Crystal & Theory & Interface energy [J/m²] \\
\hline
zirconium monohydride deposited on silicon(111) & r²SCAN & -0.25 \\
iridium deposited on cadmium selenide (000-1) & r²SCAN & 1.67 \\
V$_4$As$_3$ deposited on germanium(110) & r²SCAN & 0.93 \\
zirconium monosilicide deposited on silicon(001), with Au segregated at the interface & r²SCAN & 1.48 \\
PtGa2 on InGaP2(001) & r²SCAN & 0.55 \\
α-FeSi2 on AlGaAs2(110) & r²SCAN & 1.80 \\
Ir$_2$Si deposited on O-terminated diamond(111) & r²SCAN & -2.88 \\
tantalum carbide deposited on β-Ga$_2$O$_3$(001) & r²SCAN & 0.82 \\
gold deposited on germanium(111) & r²SCAN & 0.50 \\
TaRh$_3$ deposited on Ga$_2$AsP(001) & r²SCAN & 0.15 \\
MgAg on c-BN(001) & r²SCAN & 3.66 \\
LuSi on Si(111), with segregated Ge & r²SCAN & 0.92 \\